Calculated properties

formula & functional & surface energy [J/m²] \\
\hline
(11$\bar{2}$0) wurtzite mercury selenide surface & DFT-PBEsol & 0.2 \\